Calculated properties

## tetragonal CsN3 in I4/mcm
r²SCAN+rVV10 results
unit-cell volume: 335.5 Å³
number of formula units Z: 4

## AgAlS2 in P3m1
r²SCAN+rVV10 results
unit-cell volume: 72.52 Å³
number of atoms in the cell: 4

## gamma'-MoC
r²SCAN-L results
unit-cell volume: 84.17 Å³
number of formula units Z: 4

## CdGaAsS in R3m
WC results
unit-cell volume (hexagonal axes): 287.5 Å³
number of formula units Z: 3

## triclinic In2CuAgSe3S in P1
GGA-PBEsol results
unit-cell volume: 197.7 Å³
number of formula units Z: 1
volume per atom: 24.72 Å³

## trigonal BiCoTlCl6 in P312
PET-OMat-S (machine-learned potential) results
unit-cell volume: 283.5 Å³
number of formula units Z: 1

## Pt2RhAl3 in P4/mmm
BEEF-vdW results
unit-cell volume (Z = 1): 86.84 Å³

## monoclinic HgZn2CdSe3Te in Cm
GGA-PBEsol results
unit-cell volume: 427.4 Å³
number of formula units Z: 2
volume per atom: 26.71 Å³

## tetragonal Sn3IrRh4Sr2 in P-4m2
r²SCAN results
unit-cell volume (Z = 1): 212.9 Å³

## tetragonal Si2C3 in I-4m2
LDA results
unit-cell volume (20 atoms): 183.0 Å³

## monoclinic Ga2InSe3 in C2/m
r²SCAN+rVV10 results
unit-cell volume (Z = 4): 634.8 Å³

## rock salt CuO
MACE-MPA-0 (machine-learned potential) results
unit-cell volume (8 atoms): 75.52 Å³